Computed values

DFT-r2SCAN gives Ca4ThIr intermetallic (No. 87) a B_0 of 27 GPa.

r2SCAN+rVV10 gives C16H16N2O (No. 4) an E_f of -0.09 eV per atom.

r2SCAN+U gives the potassium calcium chromium oxide KCaCrO4 (No. 11) a net magnetization of 0.14 μ_B/atom.

DFT-r2SCAN gives Sc4In3Ga intermetallic (No. 123) a Sc 3d contribution to N(E_F) in states per eV per Sc atom of 0.82, an In 5s contribution to N(E_F) in states per eV per In atom of 0.019, an In 5p contribution to N(E_F) in states per eV per In atom of 0.19, a Ga 4s contribution to N(E_F) in states per eV per Ga atom of 0.032 and a Ga 4p contribution to N(E_F) in states per eV per Ga atom of 0.18.

DFT-r2SCAN predicts that Hf2GaN (Cm) has a lattice constant a of 5.529 Å, a lattice parameter b of 3.192 Å, a cell length c of 7.235 Å, a density ρ of 11.86 g/cm^3, a mean nearest-neighbour (NN) spacing of 2.394 Å and an average distance from Hf to its 3 nearest neighbors of 2.240 Å.

r2SCAN+rVV10 with HSE06 band edges gives V_O in PtO2N2 (No. 166) a zero-phonon line energy E_ZPL for capture of a hole by the defect with charge -1 of 2.33 eV, a lattice reorganization energy λ (h⁺ capture, initial q = -1) of 0.36 eV, an average phonon energy ⟨ħω⟩ for hole trapping at a defect of charge -1 of 44 meV, a Huang–Rhys factor (lower bound) for hole capture in the -1 charge state of 8.1, a classical nonradiative hole-trapping barrier (defect charge -1 before capture) of 2.68 eV and a peak emission energy E_em for hole capture at charge -1 (if radiative) of 1.97 eV.

r2SCAN+U predicts that MgFeSiO4 (Pnma) has an elastic shear modulus of 59.1 GPa, a modulus of elasticity of 155 GPa, a Poisson ratio of 0.31, a density ρ of 3.81 g/cm^3, a B of 134 GPa and an elastic anisotropy index Aᵁ of 1.1.

r2SCAN+rVV10 predicts that the cesium titanium telluride Cs3Ti3Te11 (No. 14) has a convex hull distance ΔE_hull of 0.0 meV atom⁻¹, a cohesive energy E_c of 3.50 eV per atom, a density ρ of 5.16 g/cm^3 and an energy of formation including the spin-orbit interaction of -0.869 eV per atom.

DFT-r2SCAN predicts that the nickel copper germanide Ni9CuGe2 (No. 123) has an intensity reflection coefficient at 450 nm of 62 %, an intensity reflection coefficient at 550 nm of 65 %, an intensity reflection coefficient at 633 nm of 67 % and an intensity reflection coefficient at 650 nm of 67 %.

r2SCAN+SOC predicts that positive charge carriers (holes) in ScPSe2S2 (No. 2) has a maximum S²σ/τ at 300 K of 11 ×10¹⁰ W/(m K² s), a maximum S²σ/τ at 600 K of 16 ×10¹⁰ W/(m K² s) and a maximum S²σ/τ at 900 K of 19 ×10¹⁰ W/(m K² s).

r2SCAN+SOC gives Nb3Ru2Mo2 intermetallic (No. 166) a theoretical bandgap energy of 0.00 eV.

PBEsol+SOC gives Nb3Ir intermetallic (No. 223) an energy below which phonons contribute half of the electrical resistivity at 77 K of 17 meV.

DFT-r2SCAN gives Ta3Ag2TeS6 (No. 38) an interband imaginary permittivity ε″ at 3 eV of 12 and an interband imaginary permittivity ε″ at 5 eV of 9.5.

DFT-r2SCAN predicts that La4Ir (Cmce) has a net magnetization of 0.14 μ_B/atom.

GW (G₀W₀@HSE06) gives the titanium tin sulfide TiSnS4 (No. 82) a theoretical direct band gap of 2.967 eV.

DFT (LDA) gives HfFeIr2 intermetallic (No. 123) an electronic density of states near the Fermi level (within about 0.2 eV) of 1.052 states/eV per atom, an average Fermi velocity of 3.631 10⁵ m/s, a spin polarisation near the Fermi level of -45.79 % and a largest on-site spin moment of 1.496 μ_B.